Ti3GaN [No. 63], temperature: 300
functional: PET-OMAD, anharmonic (SCPH), at 300 K, on a structure that the potential relaxed and DFT didn't
mean atomic volume at room temperature by SCPH with a machine-learned force field (MLFF): 13.41 Å^3/atom
vibrational entropy at 300 K by SCPH in a learned potential: 110.0 J/(mol K)

CaIn5O8 [No. 216], temperature: 300
functional: PET-OMAD, anharmonic (SCPH), at 300 K, on a structure that the potential relaxed and DFT didn't
mean atomic volume at room temperature by SCPH with a machine-learned force field (MLFF): 14.38 Å^3/atom
vibrational entropy at 300 K by SCPH in a learned potential: 321 J/(mol K)